{"compound": "SrHoInCl6", "space_group": "P-31c", "method": "r2SCAN+rVV10", "formation energy per atom [eV atom⁻¹]": -2.4}
{"compound": "tetragonal Hf4Ni4Si7", "space_group": "I4/mmm", "method": "r²SCAN", "atomic volume [Å³/atom]": 14}